At the r2SCAN level, Au2CuIn (I-4m2) shows a σ_abs/V for a small spherical nanoparticle in water at λ = 400–700 nm of 18 μm²/μm³ and a σ_abs/V for a small spherical nanoparticle in water at λ = 700–1350 nm of 2.4 μm²/μm³.

According to r2SCAN, B4Rh3Sc (P63/m) has a σ_abs/V for a small spherical nanoparticle in water at λ = 400–700 nm of 9.2 μm²/μm³ and a σ_abs/V for a small spherical nanoparticle in water at λ = 700–1350 nm of 2.0 μm²/μm³.

At the r2SCAN level, AsC2GeTi4 (P-6m2) shows a σ_abs/V for a small spherical nanoparticle in water at λ = 400–700 nm of 13 μm²/μm³ and a σ_abs/V for a small spherical nanoparticle in water at λ = 700–1350 nm of 5.1 μm²/μm³.

According to r2SCAN, As7Nb9Pd (P-6) has a σ_abs/V for a small spherical nanoparticle in water at λ = 400–700 nm of 13 μm²/μm³ and a σ_abs/V for a small spherical nanoparticle in water at λ = 700–1350 nm of 4.7 μm²/μm³.

At the r2SCAN level, GaPd3Y3 (C2/m) shows a σ_abs/V for a small spherical nanoparticle in water at λ = 400–700 nm of 23 μm²/μm³ and a σ_abs/V for a small spherical nanoparticle in water at λ = 700–1350 nm of 6.1 μm²/μm³.

At the r²SCAN+rVV10 level, As8Se9 (R-3m) shows a σ_abs/V for a small spherical nanoparticle in water at λ = 400–700 nm of 5.8 μm²/μm³ and a σ_abs/V for a small spherical nanoparticle in water at λ = 700–1350 nm of 1.5 μm²/μm³.

At the r2SCAN level, YMgCuZn (F-43m) shows a σ_abs/V for a small spherical nanoparticle in water at λ = 400–700 nm of 20 μm²/μm³ and a σ_abs/V for a small spherical nanoparticle in water at λ = 700–1350 nm of 5.8 μm²/μm³.

At the r²SCAN+rVV10 level, PdSnTe3 (P21/m) shows a σ_abs/V for a small spherical nanoparticle in water at λ = 400–700 nm of 19 μm²/μm³ and a σ_abs/V for a small spherical nanoparticle in water at λ = 700–1350 nm of 4.8 μm²/μm³.